{"formula": "Mo2SeS3", "sg": "P3m1", "case": "neutral S vacancy (V_S)", "xc": "HSE06+D3", "vacancy-induced change in total magnetic moment [Bohr magnetons]": 0.00}
{"formula": "MgW4O12", "sg": "P1", "case": "neutral O vacancy (V_O)", "xc": "r2SCAN+U", "vacancy-induced change in total magnetic moment [Bohr magnetons]": 0.00}